Computed values

Task: estimate the r2SCAN+rVV10 result for Ag2HgSiTe3Se in Cm.
Answer: energy above hull (E_hull) 45 meV per atom, E_coh 2.91 eV/atom, density ρ 6.42 g/cc and SOC-corrected formation energy -0.142 eV/atom

Q: What does r²SCAN give for Sr9H14O2 in P-3?
A: The energy above hull (E_hull) is 45 meV per atom, the E_coh is 3.17 eV/atom and the density ρ is 3.01 g/cc.

Task: estimate the r2SCAN+rVV10 result for Cs5AtBr4 in Immm.
Answer: energy above hull (E_hull) 52 meV per atom, density ρ 3.99 g/cc and SOC-corrected formation energy -1.895 eV/atom

Q: What does r2SCAN+U give for Y4MgV3O12 in P-1?
A: The energy above hull (E_hull) is 1 meV per atom and the density ρ is 5.38 g/cc.